First-principles data

- silver gold oxide (AgAuO$_2$) [P2$_1$/c, No. 14], Cd at the Ag position (Cd$_\text{Ag}$): DFT-HSE06 transition level above valence band (+1/0) 1.73 eV, transition level below conduction band (+1/0) 0.08 eV
- Ag$_2$MgGeO$_4$ [I$\bar{4}$, No. 82], Ge-on-Mg antisite (Ge$_\text{Mg}$): r2SCAN with HSE06 band edges (remark: further charges may be stable) transition level above valence band (+2/+1) 1.79 eV, transition level below conduction band (+2/+1) 0.19 eV, transition level below conduction band (+1/0) 0.05 eV
- brannerite-type MgV$_2$O$_6$, Mg-on-vanadium antisite (Mg$_\text{V}$): r2SCAN with HSE06 band edges transition level above valence band (+3/+2) 0.12 eV, transition level below conduction band (+3/+2) 4.04 eV, transition level above valence band (0/-1) 2.52 eV, transition level below conduction band (0/-1) 1.64 eV, transition level above valence band (-1/-2) 2.53 eV, transition level below conduction band (-1/-2) 1.63 eV
- bixbyite In$_2$O$_3$ [Ia$\bar{3}$, No. 206], H–W defect pair (H$_\text{i}$–W$_\text{In}$): DFT-r2SCAN (remark: at or just beyond a band edge in HSE06) transition level above valence band (+3/+1) 1.87 eV